DFT results

crystal & symmetry & functional & energy relative to the zinc blende structure [meV/atom] \\
\hline
cadmium selenide & P63/mmc, hexagonal & PET-MAD-S 1.6 (machine-learned potential) & 124.1 \\
rock-salt ZnS & Fm-3m & PBE & 316.4 \\
wurtzite CdTe & P63mc & Stillinger-Weber (force field) & 0.00 \\
2H-silicon carbide & - & Vashishta (force field) & 18.92 \\